1. CsAgCdTe2 (space group I-4m2): BLYP volume of the unit cell (Z = 2) 387.7 Å³